Crystal & Symmetry & Functional & θCW without 4f moments [K] \\
\hline
monoclinic BaDyFe4O7 & #4 & r²SCAN & -361 \\
cubic Ho2Ru2O7 & #227 & r²SCAN & -438 \\